rhombohedral Mg5S4Te [R3m]
functional: PBEsol+D3(BJ)
unit cell volume (hexagonal axes, 30 atoms): 727.4 Å³
volume per atom: 24.25 Å³

tetragonal Bi2Mg2NaK [P4mm]
functional: PET-MAD-S 1.6+D3(BJ) (machine-learned potential)
volume of the unit cell (6 atoms): 182.2 Å³

Ca3Cu12PdSn16O48 [Fmm2]
functional: DFT-HSE06
volume of the conventional unit cell (320 atoms): 3597 Å³

tetragonal MnPdIrFe [I-4m2]
functional: DFT-PBEsol
unit cell volume (8 atoms): 105.3 Å³

rhombohedral B12SiC [R3m]
functional: DFT-r2SCAN
unit cell volume (hexagonal axes, Z = 3): 336.1 Å³

MnNiPr2O6 double perovskite
functional: r2SCAN+U
volume of the conventional unit cell (20 atoms): 231.2 Å³

tetragonal NiRuGeSi [P4mm]
functional: SevenNet-0 (machine-learned potential)
unit cell volume: 50.81 Å³
number of formula units Z: 1

cubic PbMgF6 [Fm-3m]
functional: DFT-HSE06
cell volume V: 528.1 Å³
number of atoms in the cell: 32

monoclinic GaAlIn3Sc3N8 [P2/m]
functional: PET-OMat-S (machine-learned potential)
unit cell volume: 184.5 Å³
number of formula units Z: 1
volume per atom: 11.53 Å³

RbNaHgCl4 [P21/m]
functional: r2SCAN+rVV10
unit cell volume: 401.4 Å³
number of atoms in the cell: 14

monoclinic calcium aluminum silicon nitride [Cc]
functional: r2SCAN+D4
unit-cell volume: 278.4 Å³
number of atoms in the cell: 24
volume per atom: 11.60 Å³

cubic GaAuLi2 [F-43m]
functional: DFT-PBEsol
unit-cell volume: 235.2 Å³
number of atoms in the cell: 16